Computed values

Calculations on NbLaSr2N4 in P-42_1c, no. 114 with r²SCAN yield a calculated Kane energy of the transition across the least direct gap of 0.16 eV.